Simulation summary

Compound  Space group  System  observed  Method  Remark  Result
K2PbHfSe4  P2/m  -  -  DFT (PBEsol)  without LO-TO splitting  highest zone-center phonon 180 cm-1
KTl₃Mo₂O₈  #164  -  -  r²SCAN + spin-orbit coupling  -  r2SCAN gap with the coupling 3.40 eV
CsSm2Ag3Te5  Cmcm  at 300 K  -  r²SCAN+rVV10  -  cubic forces at classical thermal displacements percent of harmonic 24; four phonon percent of heat carrying phonons scattering 12; tunnelling percent of conductivity 23
ZrTa2Nb  P4/mmm  -  -  r2SCAN meta-GGA  -  permittivity at 633 nm (ε1) -8.5; permittivity at 633 nm (ε2) 15
2H-MoS2  P63/mmc  Se on S's site next to a vacancy of S  -  r2SCAN meta-GGA  Se_S–v_S(-1) has its parts in two layers  binding energy (positive if they attract) (Se_S(0) + v_S(-1) → Se_S–v_S(-1)) 0.02 eV
Ni₆GaAs  #123  -  -  r2SCAN meta-GGA  -  bulk modulus 208 GPa
BaSbO3  R-3  -  -  r2SCAN meta-GGA  -  electron density of states mass 0.63 m_e; effective density of conduction states at 300 K 1.3e+19 per cm³; distance to the next conduction band 2.94 eV; hole mass 0.66 m_e; hole density of states mass 5.7 m_e; effective density of valence states at 300 K 3.4e+20 per cm³
(110)-oriented rock-salt sodium chloride surface  #225  NaCl-terminated, with NaCl beneath, from the bulk band edges  NaCl (Fm-3m): surface electron affinity = 0.5 eV (single crystal, from Ag vacuum threshold minus Ag contact barrier, internal photoemission threshold)  HSE06 hybrid DFT  -  surface electron affinity 1.07 eV
Pd₅Si  #12  -  -  r2SCAN meta-GGA  -  magnetic moment 0.00 μB/atom
MnTiTe₃  #148  -  -  r²SCAN+rVV10  -  bulk modulus 49 GPa
Be₂AlNbO₆  #148  -  -  r2SCAN meta-GGA  -  volume 8.9 Å³/atom
L12 Pt₃Sn  -  +1.8% shear strain between [110] and [001]  -  mBEEF  -  density of states within about 0.2 eV of the Fermi level 0.297 states/eV per atom; mean Fermi velocity 3.262 10⁵ m/s; energy relative to the unstrained cell 1.129 meV/atom; shear stress 1.352 GPa